First-principles data

Rb3PdF5 (P4/mbm), oxygen replacing fluorine (O_F) (next to 4 Rb), sublattice concentration 1/20 by HSE06 (remark: doubtful: it includes the strain energy of another functional's geometry) -> substitution energy E_sub 4.20 eV
GaPO2S2 (P1), antimony replacing sulfur (Sb_S) (site 1 of 2), sublattice concentration 1/12 by r2SCAN -> substitution energy E_sub 2.25 eV
Al2WO6 (P42/mnm), Ta substituting for W, 1 in 4 by LAK (remark: doubtful: it includes the strain energy of another functional's geometry) -> substitution energy E_sub -0.93 eV
PtS (P42/mmc), In substituting for Pt, 1 in 16 by SCAN (remark: doubtful: it includes the strain energy of another functional's geometry) -> substitution energy E_sub 0.48 eV
TaB2 (P-3m1), lutetium replacing tantalum (Lu_Ta), sublattice concentration 1/18 by PET-MAD-S 1.6 (machine-learned potential) -> substitution energy E_sub -0.95 eV
delta′-NbN, cobalt replacing niobium (Co_Nb), sublattice concentration 1/24 by HSE06 (remark: doubtful: it includes the strain energy of another functional's geometry) -> substitution energy E_sub 2.82 eV
beta-W, substitutional platinum dopant (Pt_W) (12-fold site), sublattice concentration 1/32 by HSE06 -> substitution energy E_sub -0.49 eV
CaAlSi (I41md), Ga substituting for Si, 1 in 10 by SevenNet-0 (machine-learned potential) -> substitution energy E_sub 0.09 eV